First-principles data

We ran PET-OMat-S (machine-learned potential) on Ga2AlInP3As (Pm) and found that its unit-cell volume is 183.0 Å³, its number of atoms in the cell is 8 and its volume per atom is 22.87 Å³.